Computed values

| Crystal | Symmetry | Functional | Result |
|---|---|---|---|
| Li4GdOsO6 | C2 | DFT-r2SCAN | E(VB) − E(VB−1) in the spin channel of the valence-band maximum 0.00 eV |
| Ca3Cu2O4Cl2 | I4/mmm | DFT-r2SCAN | E(VB) − E(VB−1) in the spin channel of the valence-band maximum 0.00 eV |
| orthorhombic Mn$_2$O$_3$Br | Pnma, No. 62 | r2SCAN+U | E(VB) − E(VB−1) in the spin channel of the valence-band maximum 0.00 eV |
| monoclinic Gd$_5$As$_2$O$_{10}$Br | C2/m, No. 12 | DFT-r2SCAN | E(VB) − E(VB−1) in the spin channel of the valence-band maximum 0.00 eV |
| tetragonal K$_2$AmP$_4$O$_{12}$ | I$\bar{4}$, No. 82 | DFT-r2SCAN | E(VB) − E(VB−1) in the spin channel of the valence-band maximum 0.03 eV |
| orthorhombic CoCrO$_4$ | Pnma, No. 62 | r2SCAN+U | E(VB) − E(VB−1) in the spin channel of the valence-band maximum 0.06 eV |
| trigonal CsRbPaBr$_6$ | P$\bar{3}$1c, No. 163 | r2SCAN+rVV10 | E(VB) − E(VB−1) in the spin channel of the valence-band maximum 0.00 eV; ΔE to VB top of opposite spin 2.25 eV |
| monoclinic Na$_2$Ni$_2$MnO$_6$ | C2/m, No. 12 | r2SCAN+U | E(VB) − E(VB−1) in the spin channel of the valence-band maximum 0.29 eV |
| TcNaBr₅ | C2/c, no. 15 | r2SCAN+rVV10 | E(VB) − E(VB−1) in the spin channel of the valence-band maximum 0.18 eV |
| vergasovaite (Cu$_3$MoO$_5$(SO$_4$)) | - | DFT-r2SCAN | E(VB) − E(VB−1) in the spin channel of the valence-band maximum 0.00 eV |
| trigonal Mn$_2$Ga$_2$Se$_5$ | P$\bar{3}$m1, No. 164 | r2SCAN+rVV10 | E(VB) − E(VB−1) in the spin channel of the valence-band maximum 0.44 eV |
| BaNiRu2O8 | C2/m | r2SCAN+U | E(VB) − E(VB−1) in the spin channel of the valence-band maximum 0.11 eV |
| rhombohedral KCmS$_2$ | R$\bar{3}$m, No. 166 | r2SCAN+rVV10 | E(VB) − E(VB−1) in the spin channel of the valence-band maximum 0.01 eV |
| monoclinic Na$_4$LiNi$_5$O$_{10}$ | C2/m, No. 12 | r2SCAN+U | E(VB) − E(VB−1) in the spin channel of the valence-band maximum 0.01 eV |
| CeHf2MoO8 | Cmmm | r2SCAN+U | E(VB) − E(VB−1) in the spin channel of the valence-band maximum 0.00 eV |
| monoclinic BaGaWO$_5$ | C2/c, No. 15 | r2SCAN+U | E(VB) − E(VB−1) in the spin channel of the valence-band maximum 0.00 eV |